tetragonal NiMnTaO6 (space group P4_2nm, #102); r²SCAN with spin–orbit coupling; magnetic anisotropy constant -0.29 MJ/m³; magnetic anisotropy energy -0.083 meV per magnetic atom; spin magnetisation 0.51 T